| compound | space group | method | result |
|---|---|---|---|
| RbMgBi | P4/nmm | PBEsol | elastic tensor component C13 11.53 GPa; elastic tensor component C33 28.07 GPa; elastic tensor component C44 9.22 GPa; Poisson's ratio νH in the Hill approximation 0.237; polycrystalline longitudinal elastic wave velocity vl 2.708 km/s; transverse elastic wave velocity in the polycrystal 1.589 km/s |
| In2Al3P5 | R3m | PBEsol | elastic tensor component C13 43.49 GPa; elastic tensor component C33 149.0 GPa; elastic tensor component C44 34.39 GPa; Poisson's ratio νH in the Hill approximation 0.284; Vickers hardness (empirical model) 5.929 GPa; polycrystalline longitudinal elastic wave velocity vl 6.135 km/s |
| AlGa₄P₅ | I4̄ | HISS | elastic tensor component C13 67.48 GPa; elastic tensor component C33 154.2 GPa; elastic tensor component C44 77.13 GPa; Poisson's ratio νH in the Hill approximation 0.238; Vickers hardness (empirical model) 9.243 GPa; polycrystalline longitudinal elastic wave velocity vl 6.834 km/s |
| HgNaCsTe₂ | I4̄m2 | PBEsol | elastic tensor component C13 11.87 GPa; elastic tensor component C33 25.09 GPa; elastic tensor component C44 9.43 GPa; Poisson's ratio νH in the Hill approximation 0.266; polycrystalline longitudinal elastic wave velocity vl 2.351 km/s; transverse elastic wave velocity in the polycrystal 1.327 km/s |